Computed values

- zirconium(IV) chloride in P2/c, No. 13: r²SCAN0 formation energy -2.1 eV/atom; vs expt.: formation enthalpy -230 kcal/mol, or -1.99 eV/atom (298 K)
- Sr2AuRhO6 in C2/m, No. 12: DFT-r2SCAN elastic constant (C46) 1.7 GPa
- C14H10BrNS in P-1: r²SCAN+rVV10 bulk modulus 12 GPa
- Hf2TiN in Immm, (001) surface: DFT-r2SCAN work function 3.4 eV